Calculated properties

| compound | symmetry | method | unit cell volume (hexagonal axes) [Å³] | number of atoms in the cell |
|---|---|---|---|---|
| Tl2Ti(BO3)2 | R-3 | r2SCAN+rVV10 | 461.3 | 33 |